Calculated properties

| compound | symmetry | functional | heat of formation [eV/atom] | experimental value |
|---|---|---|---|---|
| ScNi<sub>2</sub>Al | P6<sub>3</sub>/mmc | r2SCAN | -0.54 | - |
| Mg<sub>4</sub>Ag<sub>2</sub>ZnGa<sub>2</sub> | P-1 | r2SCAN | -0.10 | - |
| LiTlAgBr<sub>3</sub> | P2<sub>1</sub>/m | r2SCAN+rVV10 | -1.01 | - |
| K<sub>2</sub>NpO<sub>4</sub> | I4/mmm | r2SCAN+rVV10 | -2.74 | K2NpO4 (phase not stated): formation enthalpy = -1784.3 kJ/mol, or -2.6419 eV/atom (298.15 K) |